Calculated properties

Formula, Symmetry, Functional, Result
HClO, I-4, r²SCAN+D4, volume of the conventional unit cell (Z = 8) 507.1 Å³; volume per atom 21.13 Å³
Au4In, I4/m, r2SCAN, volume of the conventional unit cell 181.9 Å³; number of atoms in the cell 10
VInO4, Cmcm, LDA, volume of the conventional unit cell (Z = 4) 311.5 Å³; volume per atom 12.98 Å³
Sc2PBr3, P4/mmm, LDA, volume of the conventional unit cell (Z = 1) 141.9 Å³; volume per atom 23.65 Å³
CoSb3, Im-3, r²SCAN+rVV10, volume of the conventional unit cell 733.9 Å³; number of formula units Z 8
GaInPAs, R3m, PET-OMat-S+D3(BJ) (machine-learned potential), volume of the conventional unit cell (hexagonal axes) 291.0 Å³; number of formula units Z 3; volume per atom 24.25 Å³
Rh3YC, Pm-3m, PBEsol, volume of the conventional unit cell (5 atoms) 70.02 Å³
GaTa7, P4/mmm, r2SCAN, volume of the conventional unit cell 140.5 Å³; number of atoms in the cell 8; volume per atom 17.56 Å³
PtK2Te, P63/mmc, r²SCAN+rVV10, volume of the conventional unit cell 225.5 Å³; number of atoms in the cell 8
SnMnF4, P-1, r²SCAN+U, volume of the conventional unit cell 175.1 Å³; number of formula units Z 2
SrBaO2, P4/mmm, r²SCAN+rVV10, volume of the conventional unit cell 76.53 Å³; number of atoms in the cell 4
CoNiZn2, P4/mmm, optB88-vdW, volume of the conventional unit cell 47.56 Å³; number of formula units Z 1; volume per atom 11.89 Å³
La4Se3S, Pm-3m, r²SCAN+rVV10, volume of the conventional unit cell 219.4 Å³; number of formula units Z 1
Al4MgLa, F-43m, LDA, volume of the conventional unit cell (Z = 4) 480.8 Å³; volume per atom 20.03 Å³
K2Si4O9 wadeite, -, vdW-DF-cx, volume of the conventional unit cell (30 atoms) 363.9 Å³
wurtzite-derived Mg2PN3, -, N12, volume of the conventional unit cell (24 atoms) 251.5 Å³
SnGe3S2Se2, Pm, rVV10, volume of the conventional unit cell 196.0 Å³; number of formula units Z 1
Rb2NaMoCl6, Fm-3m, r²SCAN+U+rVV10, volume of the conventional unit cell (Z = 4) 1074 Å³
Ru2CuAl3, P4/mmm, r2SCAN, volume of the conventional unit cell 79.25 Å³; number of formula units Z 1; volume per atom 13.21 Å³
double perovskite DyNaCs2Cl6, -, r²SCAN+rVV10, volume of the conventional unit cell 1202 Å³; number of formula units Z 4
W3Mo2Ge2Si8, C2/m, r²SCAN+D3(BJ)+SOC, volume of the conventional unit cell (30 atoms) 405.6 Å³
In5P2As3, Imm2, PET-MAD-S 1.6+D3(BJ) (machine-learned potential), volume of the conventional unit cell 538.2 Å³; number of formula units Z 2
Cs4RbCuO2Se, P4/mmm, r2SCAN, volume of the conventional unit cell (Z = 1) 318.6 Å³
Ba2AsVN4, P4mm, MACE-MPA-0 (machine-learned potential), volume of the conventional unit cell (8 atoms) 130.7 Å³
NpTl2F6, C2/c, r2SCAN, volume of the conventional unit cell 625.3 Å³; number of formula units Z 4
Hg2TeI2, P21, HSE06, volume of the conventional unit cell 412.5 Å³; number of atoms in the cell 10
Th4AuBi2As, P4/mmm, r²SCAN+rVV10, volume of the conventional unit cell (Z = 1) 246.2 Å³; volume per atom 30.77 Å³
4H-SnS2, P63mc, PBE+D3(BJ), volume of the conventional unit cell (Z = 2) 135.2 Å³
TlScTe2, R3m, r²SCAN+rVV10, volume of the conventional unit cell (hexagonal axes) 377.8 Å³; number of formula units Z 3
Ni2MnAs, P4/mmm, PBEsol, volume of the conventional unit cell 46.38 Å³; number of formula units Z 1
InCsCl2, Cmcm, PBE, volume of the conventional unit cell (16 atoms) 606.2 Å³
AgBaNaGeS4, I-4, SCAN+rVV10, volume of the conventional unit cell 382.4 Å³; number of formula units Z 2